Computed values

When InGaSSe (P3m1) ((0001) plane strained biaxially by +0.75%) is calculated with r2SCAN+D3(BJ), the lattice constant a is 3.828 Å, the lattice constant c is 8.057 Å, the density is 4.801 g/cm³, the mean distance to the nearest neighbour is 2.505 Å, the shortest distance from Se to its first shell of neighbours is 2.600 Å and the longest distance from Se to its first shell of neighbours is 2.600 Å.
When Hf3Ti2Sn (Cmmm) is calculated with r2SCAN, the states at the Fermi level per eV per atom of its element (Hf 5d) is 0.53, the states at the Fermi level per eV per atom of its element (Ti 3d) is 0.58, the states at the Fermi level per eV per atom of its element (Sn 5s) is 0.013 and the states at the Fermi level per eV per atom of its element (Sn 5p) is 0.11.
When YAlSi (Cmcm) is calculated with r2SCAN, the superconducting temperature at other mu star (0.10) is 0.00 K and the superconducting temperature at other mu star (0.16) is 0.00 K.
We ran r2SCAN with HSE06 band edges on a Cl substitutional on O (ClO) in Ca2TiO4 (Pnma) (8d: 0.16, 0.54, 0.28) and found that its unpaired electrons (charge +1) is 0.00, its unpaired electrons (charge 0) is 1 and its unpaired electrons (charge -1) is 0.00.
When InGa2Al2As5 (I-4m2) is calculated with PBEsol (remark: without LO-TO splitting), the highest zone-center phonon frequency is 374 cm⁻¹.
When ordered Au2Ga0.5Al0.5 (P4/mmm) is calculated with r2SCAN, the unscreened plasma energy of free electrons is 7.19 eV, the least unscreened plasma energy over polarisations is 6.10 eV, the plasmonic quality −ε1/ε2 at 633 nm is 0.62, the sunlight absorbed by an opaque piece is 26 %, the daylight through a 10 nm film is 24 % and the width of hyperbolic range is 0.00 eV.
When a Co substitutional on Mo (CoMo) in MoTeO6 (R-3) (in equilibrium with the competing phases the host would decompose into) is calculated with r2SCAN with HSE06 band edges (remark: further charges may be stable), the formation energy with Fermi level at valence band top (charge +2) is 1.54 eV, the formation energy with Fermi level at valence band top (charge 0) is 4.26 eV, the formation energy with Fermi level at valence band top (charge -1) is 5.54 eV and the formation energy with Fermi level at valence band top (charge -2) is 7.05 eV.
When CuAl3 (Cmcm) is calculated with r2SCAN, the formation energy is -0.09 eV per atom.
We ran r2SCAN on NdCo2B2 (I4/mmm) and found that its resistivity times mean free path along worst axis is 16.7 ×10⁻¹⁶ Ω m².
We ran r2SCAN on the Mössbauer signal from 189Os nuclei in Os2B3 (P63/mmc) and found that its isomer shift against a source of ¹⁸⁹Ir (Os) is 0.34 mm/s.
When Y3Pd12Sn (P4/mmm) is calculated with r2SCAN, the states at the Fermi level is 0.29 per eV per atom.
We ran DSH on Bi2InS4Cl (C2/m) and found that its calculated band gap is 2.50 eV.
We ran r2SCAN on Ca2MgAg3Al4 (P-4m2) and found that its mean Bader charge (Ca) is 1.39 e, its mean Bader charge (Mg) is 1.44 e, its mean Bader charge (Ag) is -1.89 e and its mean Bader charge (Al) is 0.36 e.
We ran r2SCAN on AgV2AsO8 (P-3m1) and found that its energy above hull is 82 meV/atom, its cohesive energy is 4.93 eV/atom and its density is 4.24 g/cm³.
When Gd3BiO7 (P-1) (at 600 K) is calculated with r2SCAN, the lattice thermal conductivity (a) is 1.8 W/(m K), the lattice thermal conductivity (b) is 1.8 W/(m K) and the lattice thermal conductivity (c) is 2.0 W/(m K).
We ran r2SCAN on YScCu2Sn2 (P3m1) and found that its elastic constant (C11) is 175 GPa, its elastic constant (C12) is 65.1 GPa, its elastic constant (C13) is 47.1 GPa, its elastic constant (C33) is 135 GPa, its elastic constant (C44) is 68.4 GPa and its elastic constant (C14) is 0.8 GPa.
When Al3RuO6 (R-3c) is calculated with r2SCAN, the formation energy is -2.67 eV per atom.
When LaRh2 on an AlN(0001) substrate is calculated with r2SCAN with HSE06 band edges (remark: this method failed its lab check), the electron barrier is 3.10 eV and the hole barrier is 2.51 eV.
When K4AmO4 (C2/m) is calculated with r2SCAN, the calculated band gap is 0.18 eV.
When MnIn2OsO8 (Cmmm) is calculated with r2SCAN+U, the energy above hull is 77 meV/atom, the density is 6.98 g/cm³ and the formation energy with spin-orbit coupling is -1.594 eV/atom.
We ran optB88-vdW on PdAuNiSn2 (P3m1) ((10-10) plane strained biaxially by +0.5%) and found that its calculated band gap is 0.00 eV.
We ran rSCAN on hexagonal C40 TiSi2 and found that its calculated band gap is 0.00 eV. Measurements on TiSi2 (face-centred orthorhombic, Fddd) find a band gap of 0 eV (a metal, no gap).
We ran r2SCAN+rVV10 on Tl3PmSm2S6 (C2/m) (remark: 4f levels left out) and found that its energy above hull is 0.0 meV/atom, its density is 6.42 g/cm³ and its formation energy with spin-orbit coupling is -1.668 eV/atom.
We ran r2SCAN on RaFe2As2 (I4/mmm) and found that its volume is 22.5 Å³ per atom.
We ran r2SCAN on RhAl4Ge (I41/amd) and found that its reflectance (450 nm) is 54 %, its reflectance (550 nm) is 49 %, its reflectance (633 nm) is 48 % and its reflectance (650 nm) is 47 %.
We ran r2SCAN + spin-orbit coupling on Sr2CaSb2 (P-3m1) and found that its valence spin splitting is 0.00 meV, its valence spin splitting coefficient α is 0.00 eV Å, its conduction spin splitting is 0.00 meV and its conduction spin splitting coefficient α is 0.00 eV Å.
We ran r2SCAN on the HfMoSi (0 0 1) surface (Pnma) (top layer Hf, then Si) and found that its tensile surface stress averaged over directions is 2.5 N/m.
When Ti3Cu2In3 (P-62m) is calculated with TM (remark: doubtful: it includes the strain energy of another functional's geometry), the formation energy is -0.19 eV per atom.
We ran r2SCAN on Ga4Al4P5As3 (Pmm2) (8 GPa) and found that its lattice constant a is 3.818 Å, its lattice constant b is 7.637 Å, its lattice constant c is 10.76 Å, its density is 4.056 g/cm³, its mean distance to the nearest neighbour is 2.322 Å and its shortest distance from As to its first shell of neighbours is 2.369 Å.
We ran r2SCAN on NbMoZn4 (F-43m) and found that its colour CIELAB (L*) is 79, its colour CIELAB (a*) is 1, its colour CIELAB (b*) is -2 and its colour CIELAB (C*) is 2.
We ran r2SCAN+rVV10 with HSE06 band edges on the Cs vacancy (VCs) in anti-CdCl2-type Cs2O and found that its emission width at 300 K (electron capture at charge 0) is 0.41 eV.
We ran r2SCAN on HfZrN (P3m1) and found that its states at the Fermi level is 0.82 per eV per atom.